Calculated properties

According to r²SCAN+U+rVV10 shifted to the HSE06 gap, Br3FeNa (space group Ama2) has a refractive index na at 589 nm of 1.78, a refractive index for 589 nm light polarised parallel to the b-axis of 1.77 and a c-axis refractive index at 589 nm of 1.81.